Calculated properties

revPBE gives NaLiTaNbO6 (R3) a cell volume (hexagonal axes) of 360.1 Å³, a number of formula units Z of 3 and a volume per atom of 12.00 Å³.

r²SCAN+rVV10 gives (HCl)2(SeCl4) (C2/c, No. 15) a cell volume V of 827.6 Å³ and a number of atoms in the cell of 36.

vdW-DF-cx gives rhombohedral perovskite cesium germanium tribromide a unit cell volume (hexagonal axes, Z = 3) of 512.6 Å³.

PET-OMat-S+D3(BJ) (machine-learned potential) predicts that MgCd4SeTe4 (R3m, No. 160) has a volume of the unit cell (hexagonal axes) of 993.3 Å³ and a number of atoms in the cell of 30.

DFT-HSE06 predicts that Cs2CrF5 (P4/mmm, No. 123) has a unit cell volume of 177.2 Å³, a number of formula units Z of 1 and a volume per atom of 22.15 Å³.

AM05 gives pyrite-type RuS2 (Pa-3) a unit cell volume of 172.9 Å³ and a number of atoms in the cell of 12.

PET-OMat-S (machine-learned potential) predicts that HfZr2S6 (Immm, No. 71) has a unit cell volume of 366.4 Å³, a number of atoms in the cell of 18 and a volume per atom of 20.36 Å³.

PET-OMat-S (machine-learned potential) predicts that IrCo2Cu2Al (Imm2) has a volume of the conventional unit cell (12 atoms) of 151.3 Å³.

DFT (LDA) predicts that Ir4SiGe3 (Pm, No. 6) has a volume of the unit cell of 119.4 Å³, a number of formula units Z of 1 and a volume per atom of 14.93 Å³.

PET-OMAD-S (machine-learned potential) gives CuZnAs (F-43m, No. 216) a conventional cell volume of 189.5 Å³, a number of formula units Z of 4 and a volume per atom of 15.79 Å³.

r²SCAN+U predicts that FeRhF8 (C2/m, No. 12) has a conventional cell volume (Z = 4) of 618.4 Å³.

HSE06+D3 predicts that HfClI3 (P63mc, No. 186) has a unit cell volume of 492.8 Å³ and a number of formula units Z of 2.

DFT-PBEsol predicts that Mg4SnSe2Te3 (R3m, No. 160) has a volume of the unit cell (hexagonal axes) of 739.7 Å³ and a number of atoms in the cell of 30.

MACE-MPA-0 (machine-learned potential) predicts that B2 LuAu (Pm-3m) has a unit cell volume of 44.05 Å³ and a number of atoms in the cell of 2.

DFT-PBEsol gives MgAg2GeSe4 (Ama2, No. 40) (remark: doubtful: it relaxed to a cell whose proportions differ from the given one's by over 8%) a volume of the unit cell of 814.2 Å³, a number of formula units Z of 4 and a volume per atom of 25.44 Å³.

PBE+U predicts that KV2F7 (Cmmm) has a conventional cell volume (20 atoms) of 268.8 Å³ and a volume per atom of 13.44 Å³.